First-principles data

- orthorhombic W<sub>3</sub>NbSe<sub>8</sub> (space group Pmm2): rev-vdW-DF2 unit cell volume 250.2 Å³, number of atoms in the cell 12
- monoclinic Zn<sub>2</sub>HgSe<sub>3</sub> (space group C2): LDA unit cell volume 254.8 Å³, number of formula units Z 2
- triclinic K<sub>3</sub>Ge(OH)S<sub>3</sub>·H<sub>2</sub>O (space group P-1): r²SCAN unit cell volume (Z = 2) 464.4 Å³
- triclinic ZnCaSi<sub>3</sub>O<sub>8</sub> (space group P-1): r²SCAN unit cell volume 337.7 Å³, number of atoms in the cell 26, volume per atom 12.99 Å³
- monoclinic ordered In<sub>0.75</sub>Al<sub>0.25</sub>N (space group Cm): HSE06 unit cell volume (16 atoms) 225.1 Å³, volume per atom 14.07 Å³
- rhombohedral Cu<sub>4</sub>SrP<sub>2</sub> (space group R-3m): MACE-MPA-0 (machine-learned potential) unit cell volume (hexagonal axes) 335.5 Å³, number of formula units Z 3, volume per atom 15.98 Å³
- tetragonal Ti<sub>3</sub>CaO<sub>6</sub> (space group P4/mmm): PBEsol unit cell volume (Z = 1) 111.4 Å³
- orthorhombic ReMoW<sub>2</sub>S<sub>8</sub> (space group Pmm2): GFN1-xTB (tight binding) (remark: doubtful: it relaxed to a cell whose proportions differ from the given one's by over 8%) unit cell volume 207.0 Å³, number of formula units Z 1
- tetragonal CoMnScB<sub>2</sub> (space group I-4m2): r²SCAN unit cell volume (Z = 2) 105.5 Å³, volume per atom 10.55 Å³
- rock-salt LaS (space group Fm-3m): SCAN unit cell volume (Z = 4) 203.1 Å³
- rhombohedral Sb<sub>4</sub>Ga<sub>3</sub>P<sub>5</sub>As<sub>2</sub> (space group R3m): PBEsol unit cell volume (hexagonal axes, 42 atoms) 1099 Å³
- rhombohedral WAg<sub>3</sub>O<sub>3</sub>F<sub>3</sub> (space group R3): Hartree-Fock (remark: doubtful: it relaxed to a cell whose proportions differ from the given one's by over 8%) unit cell volume (hexagonal axes, 30 atoms) 487.2 Å³, volume per atom 16.24 Å³